Computed values

CaLa3Si8 (P-4m2, tetragonal) by DFT-r2SCAN → bulk modulus B 77 GPa
Ge2Te3 (P-31m, trigonal) by DFT-HSE06 → computed energy band gap 1.41 eV
anatase-type zirconia (I4_1/amd, tetragonal) by DFT-r2SCAN → enthalpy of formation -3.69 eV per atom [expt.: ZrO2 (phase not stated): formation enthalpy = -1100.8 kJ/mol (298 K)]
Pb2TbUS6 (R3, rhombohedral) by r2SCAN+rVV10 → enthalpy of formation -1.38 eV per atom
Rb3RhF6 (C2/m) by DFT-r2SCAN → effective hole mass parallel to b 44 m_e
NiHf6N4 (Cmcm, orthorhombic) by r2SCAN, harmonic → highest r2SCAN phonon frequency 528 cm^-1, minimum r2SCAN phonon frequency at cell-doubling zone-boundary points (negative if imaginary) 30 cm^-1, high-to-low edge ratio of the lowest-lying vibrational band gap at the r2SCAN level (1 if no gap opens) 2.01, harmonic ρc_v(298 K) from r2SCAN 2.61 MJ/(m³·K)
IrPdGe2 (Pmn2_1, orthorhombic) by DFT-r2SCAN → N(EF) including spin-orbit coupling 0.16 per eV per atom
YBiO3 (Pnma), at 600 K by DFT-r2SCAN → median phonon mean free path for heat conduction 15 nm, median speed of heat-carrying phonons 2.2 km s⁻¹, median τph (heat carriers) 7.0 ps
Bi2In2S5O (P1), -0.75% biaxial strain in the (010) plane by DFT-PBEsol → minimum optical phonon frequency ω_min at the Γ point (imaginary modes negative) 43.75 cm^-1, average high-frequency dielectric constant 10.56, static refractive index n(0) averaged over directions 3.250
sodium lutetium sulfide (NaLuS2) (R-3m, rhombohedral), (10-14) surface plane, terminated by S over NaLu by DFT-r2SCAN → surface formation energy 0.53 J/m²
TaCrIr2 (P4/mmm, tetragonal) by DFT-r2SCAN → largest sphere-integrated spin magnetisation 2.86 Bohr magnetons
YCoRuB2 (I-4m2, tetragonal) by DFT-r2SCAN → ⟨ε2^inter⟩ (800–2500 nm) 29
ZnTa2N4 (Fd-3m, cubic) by DFT-r2SCAN → minimum optical phonon frequency ω_min at the Γ point (imaginary modes negative) -153.8 cm^-1
RbSm(CO3)2 (C2/c, monoclinic) by r2SCAN shifted to the HSE06 gap (remark: 4f levels left out) → direct absorption edge (α = 1 μm⁻¹) 6.84 eV, computed offset of the absorption onset above the band gap 0.73 eV, direct absorption edge (α = 10 μm⁻¹) 7.52 eV, absorption coefficient at 589 nm from direct transitions 0.00 per μm, ideal PCE at 0.5 μm absorber thickness (direct transitions only) 0.0 %
MgCd3S4 (C2/m, monoclinic) by DFT-r2SCAN → minimum optical phonon frequency ω_min at the Γ point (imaginary modes negative) 73.33 cm^-1
Ag4IrCu (I422, tetragonal), at the lattice parameters of Mg4IrCu by DFT-HSE06 → computed energy band gap 0.00 eV